{"formula": "Y2Au4Zn3Al", "sg": "P-4m2, no. 115", "xc": "DFT-r2SCAN", "real part of the dielectric function at 633 nm": -11, "optical dielectric constant (imaginary part, 633 nm)": 9.5}
{"formula": "Pr2Bi", "sg": "I4/mmm, no. 139", "xc": "r2SCAN+rVV10", "real part of the dielectric function at 633 nm": 7.4, "optical dielectric constant (imaginary part, 633 nm)": 12}
{"formula": "Ca2Rh5InAs2", "sg": "P4/mbm, no. 127", "xc": "DFT-r2SCAN", "real part of the dielectric function at 633 nm": -0.49, "optical dielectric constant (imaginary part, 633 nm)": 19}
{"formula": "Ti4RuAg", "sg": "P4/mmm", "xc": "DFT-r2SCAN", "real part of the dielectric function at 633 nm": 4.0, "optical dielectric constant (imaginary part, 633 nm)": 33}
{"formula": "Ca2Au2AsP", "sg": "P-6m2, no. 187", "xc": "DFT-r2SCAN", "real part of the dielectric function at 633 nm": 19, "optical dielectric constant (imaginary part, 633 nm)": 17}
{"formula": "LaAu4Al", "sg": "Cmmm, no. 65", "xc": "DFT-r2SCAN", "real part of the dielectric function at 633 nm": -9.6, "optical dielectric constant (imaginary part, 633 nm)": 11}
{"formula": "VAl14", "sg": "P4_2/mnm, no. 136", "xc": "DFT-r2SCAN", "real part of the dielectric function at 633 nm": -30, "optical dielectric constant (imaginary part, 633 nm)": 50}
{"formula": "HfIrPdGa", "sg": "I-4m2, no. 119", "xc": "DFT-r2SCAN", "real part of the dielectric function at 633 nm": 6.9, "optical dielectric constant (imaginary part, 633 nm)": 29}